crystal & symmetry & system & theory & remark & result \\
\hline
Pu$_3$IBr$_7$ & Cm, No. 8 & - & r2SCAN+rVV10 & - & energy above hull 60 meV/atom; cohesive energy 3.90 eV/atom; states at Fermi level 0.85 per eV per atom; unenhanced Sommerfeld coefficient 21.9 mJ/(mol K²); density 5.63 g/cm³; formation energy with spin-orbit coupling -1.765 eV/atom \\
TaW$_4$Ir$_5$ & P4/mmm, No. 123 & - & r2SCAN meta-GGA & - & energy above hull 60 meV/atom; cohesive energy 7.91 eV/atom; states at Fermi level 0.46 per eV per atom; unenhanced Sommerfeld coefficient 11.0 mJ/(mol K²); density 20.69 g/cm³; formation energy with spin-orbit coupling -0.355 eV/atom \\
Ca$_3$Ni$_4$Si$_4$ & Immm, No. 71 & - & r2SCAN meta-GGA & - & energy above hull 40 meV/atom; cohesive energy 4.54 eV/atom; states at Fermi level 0.46 per eV per atom; unenhanced Sommerfeld coefficient 11.9 mJ/(mol K²); density 4.12 g/cm³ \\
TiRuFe$_2$ & P4/mmm, No. 123 & same cell size and shape as VRuFe$_2$ & PBEsol+DMFT & - & electronic heat capacity coefficient γ 34.536 mJ/(mol K²) \\
SmFeGe & P4/nmm, No. 129 & - & PBEsol+DMFT & - & electronic heat capacity coefficient γ 9.924 mJ/(mol K²) \\
amorphous Hf$_{0.42}$Si$_{0.24}$Zr$_{0.23}$Al$_{0.11}$O$_{1.94}$ & - & - & r2SCAN+rVV10 & a learned potential made the glass & vibrational entropy at 300 K 2.14 k_B per atom; zero-point energy 78.8 meV/atom \\
RuZr & R-3m, No. 166 & - & PET-OMAD-S (machine-learned potential) & - & mean linear thermal expansion coefficient at 300 K 6.699 10⁻⁶/K; mean Grüneisen parameter at 300 K 1.594; heat capacity at constant pressure at 300 K 47.46 J/(mol K); entropy at 298.15 K 62.98 J/(mol K) \\
Ca$_3$NiCu$_8$ & R-3m, No. 166 & - & r2SCAN meta-GGA & - & energy above hull 8 meV/atom; cohesive energy 3.61 eV/atom; states at Fermi level 0.46 per eV per atom; unenhanced Sommerfeld coefficient 13.2 mJ/(mol K²); density 6.11 g/cm³ \\
RuIrTaSe6 & Pmn21 & - & PET-MAD, harmonic, on a structure that the potential relaxed and DFT didn't & - & ratio of the lowest phonon gap's upper edge to its lower (1 if there is no gap) by a learned potential 1.06; zero-point energy by a learned potential 29.8 meV per atom; vibrational entropy at 298 K by a learned potential 313.2 J/(mol K) \\
CaZn$_{10}$Al$_2$ & Fmmm, No. 69 & - & r2SCAN meta-GGA & - & energy above hull 50 meV/atom; cohesive energy 1.98 eV/atom; states at Fermi level 0.22 per eV per atom; unenhanced Sommerfeld coefficient 6.8 mJ/(mol K²); density 6.07 g/cm³ \\
PdAgAu$_2$Sn$_6$ & P2$_1$/c, No. 14 & - & r2SCAN meta-GGA & - & energy above hull 85 meV/atom; cohesive energy 3.41 eV/atom; states at Fermi level 0.39 per eV per atom; unenhanced Sommerfeld coefficient 9.2 mJ/(mol K²); density 9.49 g/cm³; formation energy with spin-orbit coupling -0.076 eV/atom \\
Co$_5$Se$_8$ & F-43m, No. 216 & - & PBEsol+DMFT & - & electronic heat capacity coefficient γ 30.51 mJ/(mol K²) \\